scheelite SrWO4 (I41/a), O vacancy by DD-RSH-CAM (remark: further charges may be stable) -> (+/2+) defect level above the top of the valence band 3.48 eV, (+/2+) defect level below the bottom of the conduction band 4.45 eV, (0/+) defect level above the top of the valence band 4.49 eV, (0/+) defect level below the bottom of the conduction band 3.43 eV
thortveitite-type Mg₂P₂O₇, interstitial hydrogen by r²SCAN with HSE06 band edges -> (-/+) defect level above the top of the valence band 4.35 eV, (-/+) defect level below the bottom of the conduction band 3.15 eV
β-PbO (Pbcm), O vacancy by DD-RSH-CAM (remark: further charges may be stable) -> (0/2+) defect level above the top of the valence band 2.34 eV, (0/2+) defect level below the bottom of the conduction band 1.04 eV
MgZn2(AsO4)2 (P21/c), As vacancy by DD-RSH-CAM (remark: further charges may be stable) -> (-/+) defect level above the top of the valence band 4.15 eV, (-/+) defect level below the bottom of the conduction band 3.25 eV, (2-/-) defect level above the top of the valence band 4.51 eV, (2-/-) defect level below the bottom of the conduction band 2.89 eV